DFT results

r²SCAN predicts that ZnPdRhSr$_{2}$ (Imm2, no. 44) has a wavelength of the dip in reflectivity of 500 nm and a dip reflectance of 44 %. r²SCAN gives RuNbBaAs$_{2}$ (I$\bar{4}$m2, no. 119) a wavelength of the dip in reflectivity of 560 nm and a dip reflectance of 37 %.